DFT results

1. trigonal GeIr3Te2 (P-3m1): r2SCAN+D4 mass per unit volume 13.38 g/cc, E_compound − E_competing phases 474 meV atom⁻¹, density of states at the Fermi level 0.53 per eV per atom
2. tetragonal manganese iridium hydride (Mn3IrH) (P-4m2): r²SCAN mass per unit volume 10.33 g/cc, E_compound − E_competing phases 51 meV atom⁻¹, cohesion energy 4.07 eV/atom, density of states at the Fermi level 0.37 per eV per atom
3. orthorhombic Ba2ReCO3 (Immm): r²SCAN mass per unit volume 7.87 g/cc, E_compound − E_competing phases 364 meV atom⁻¹, cohesion energy 5.68 eV/atom, density of states at the Fermi level 0.25 per eV per atom
4. monoclinic divanadium pentoxide (C2/m): r2SCAN+U mass per unit volume 3.38 g/cc; vs lab value: V2O5 (Pmmn): density = 3.36 g/cm³ (293 K)
5. alpha-Ce (Fm-3m): r²SCAN mass per unit volume 9.17 g/cc, E_compound − E_competing phases 1 meV atom⁻¹, cohesion energy 3.97 eV/atom, density of states at the Fermi level 1.59 per eV per atom; vs lab value: Ce (fcc, Fm-3m): cohesive energy = 101.15 kcal/mol (298 K, heat of sublimation at 25 C); Ce (β, hexagonal, P63/mmc): density = 6.66 g/cm³ (298 K)
6. triclinic terbium iron chromium oxide (Tb4FeCr3O12) (P-1): r2SCAN+rVV10 mass per unit volume 7.87 g/cc, E_compound − E_competing phases 3 meV atom⁻¹
7. monoclinic RbIBr (Cm): PBEsol mass per unit volume 3.628 g/cc, average distance from each atom to its closest neighbor 3.073 Å, a-axis length 19.82 Å, b-axis lattice constant 6.608 Å, unit-cell edge length c 9.164 Å, β angle of the conventional unit cell 116.9 °
8. AlTi4N3 (P63/mmc): r²SCAN mass per unit volume 4.81 g/cc, E_compound − E_competing phases -23 meV atom⁻¹, cohesion energy 6.23 eV/atom, density of states at the Fermi level 0.15 per eV per atom; vs lab value: density = 4.6 g/cm³ (polycrystal, under 1 vol% TiN)
9. monoclinic Ge2RhSe2Te2 (C2/m): rev-vdW-DF2 mass per unit volume 6.457 g/cc, average distance from each atom to its closest neighbor 2.525 Å, a-axis length 11.50 Å, b-axis lattice constant 3.831 Å, unit-cell edge length c 8.619 Å, β angle of the conventional unit cell 116.4 °
10. orthorhombic lanthanum gallium oxide (La3GaO6) (Cmc2_1): r²SCAN mass per unit volume 6.12 g/cc, E_compound − E_competing phases -6 meV atom⁻¹, cohesion energy 6.51 eV/atom
11. amorphous Zr0.72Ta0.21Lu0.07O2.07: r2SCAN+rVV10 (remark: a learned potential made the glass) dens. 6.33 g/cc
12. monoclinic Sn2CuIn2 intermetallic (C2/m): PBEsol mass per unit volume 7.698 g/cc, average distance from each atom to its closest neighbor 2.825 Å, a-axis length 4.401 Å, b-axis lattice constant 4.377 Å, unit-cell edge length c 11.89 Å, β angle of the conventional unit cell 91.48 °
13. hexagonal cesium dichloroiodate (P6_3/mmc): r²SCAN mass per unit volume 2.568 g/cc, average distance from each atom to its closest neighbor 2.808 Å, a-axis length 5.753 Å, unit-cell edge length c 14.92 Å, average of the 6 shortest interatomic distances from the Cs site 3.518 Å; vs lab value: CsICl2 (R-3m): density = 3.86 g/cm³
14. monoclinic iron(II) orthosilicate (C2/m): r²SCAN mass per unit volume 5.10 g/cc, cohesion energy 5.30 eV/atom; vs lab value: Fe2SiO4 (fayalite, Pnma): density = 4.393 g/cm³ (at STP)
15. spinel nickel orthogermanate: r²SCAN mass per unit volume 6.07 g/cc, E_compound − E_competing phases -47 meV atom⁻¹, cohesion energy 5.01 eV/atom
16. FeSi (Pm-3m), -2% biaxial strain in the (110) plane: r²SCAN mass per unit volume 7.040 g/cc, average distance from each atom to its closest neighbor 2.314 Å, shortest bond length from Fe to its first coordination sphere 2.314 Å, distance from iron to the furthest atom in its first coordination sphere 2.373 Å, ε⊥ (normal to the (110) plane) 1.712 %; vs lab value: unstrained FeSi (P213): density = 6.1 g/cm³